Calculated properties

tantalum arsenide [I41md, tetragonal] was studied in DFT-PBEsol, where its theoretical band gap equals 0.0 eV.
Within DFT-r2SCAN, Cu2FeSiS4 [I-42m, tetragonal] is found to have an rms displacement of Cu along c at 298 K of 0.117 angstrom, a u_rms of Cu perpendicular to c at 298 K of 0.117 angstrom, an rms displacement of Fe along c at 298 K of 0.111 angstrom, a u_rms of Fe perpendicular to c at 298 K of 0.095 angstrom, an rms displacement of Si along c at 298 K of 0.084 angstrom and a u_rms of Si perpendicular to c at 298 K of 0.083 angstrom.
Within r2SCAN+rVV10, B2 barium selenide is found to have an rms atomic displacement of barium per Cartesian direction at 0 K of 0.046 angstrom and an rms atomic displacement of selenium per Cartesian direction at 0 K of 0.047 angstrom.
CoNiB [Fdd2, orthorhombic] was studied in DFT-r2SCAN, where its local magnetic moment on Co equals 0.36 μ_B, its local magnetic moment on Ni equals 0.18 μ_B and its local magnetic moment on B equals -0.03 μ_B.